Simulation summary

W3Co2Al3 [P-62m]
functional: PBEsol
unit cell volume (Z = 1): 113.0 Å³

N3WY [Pmc2_1]
functional: r2SCAN
unit cell volume (Z = 2): 129.5 Å³

Cu2GeSe3 [Cm]
functional: PBEsol
remark: doubtful: it relaxed to a cell whose proportions differ from the given one's by over 8%
unit cell volume (Z = 2): 255.6 Å³

AuCoIn4 [P4/mmm]
functional: PBEsol
unit cell volume (Z = 1): 126.1 Å³